Simulation summary

Q: What does r2SCAN+rVV10 give for Ni$_{3}$In$_{2}$Se$_{2}$ in R$\bar{3}$m?
A: The plasmonic quality −ε1/ε2 at 633 nm is 0.00.